Crystal  Symmetry  Functional  Remark  Total spin moment per formula unit [μB]
FeCr3S6  R3  GGA-PBEsol  -  4.08
BeCO3  R-3c  r²SCAN  -  0.00
Ba2Bi2TiNb2O12  Fmm2  HSE  -  0.00
Ba3InAs3  Pnma  r2SCAN+rVV10  -  0.00
Ba3Pd2PtMn3Ga3  Cm  TASK  another spin order may be lower  12.42
BiAuSc2O6  I4/mcm  r2SCAN+rVV10  -  0.00
Mn2Co4GaP  I4_1/amd  r²SCAN  -  10.02
RbAuSe2  P4/mbm  HSEsol  -  0.00
MnMoS4  Cmm2  r2SCAN+rVV10  -  0.00
Ta2NbPd3  Pmma  r²SCAN  -  0.00
LaGaN2  I-42d  HSEsol  -  0.00
TmSb  P63/mmc  GGA-PBEsol  another spin order may be lower  1.48
Li3Ga3SiTe4Se4  P2  r2SCAN+rVV10  -  0.00
SrMgO2  Pnma  r²SCAN  -  0.00
NpGa2  P6/mmm  HSE  other calculations of this phase find no net moment  4.43
Li4P  P-6m2  r²SCAN  -  0.89
PtCoNi2Al4  Amm2  TM  another spin order may be lower  1.01
Ni35IrTe24  Pm  r²SCAN  the magnetic order is undecided  0.25
MgAg5Zn4  P4/mmm  r²SCAN  -  0.00
Sn2(BO3)Cl  P321  r²SCAN  -  0.00
Cs5AuTe2  R-3m  GGA-PBE  -  0.00
KNaBa3Al6O12  R-3m  r²SCAN  -  0.00
Li2FeO3  C2  r2SCAN+U  -  0.00
FeCoPdNi  P4mm  LDA  another spin order may be lower  5.36